Computed values

Crystal; Symmetry; Case; Theory; Remark; Hole mass (harmonic mean over directions) [m_e]
alpha-elemental nitrogen; Pa-3, No. 205; -3.6% strain along [110], no Poisson relaxation; HSE06+D3(BJ); doubtful; 7.895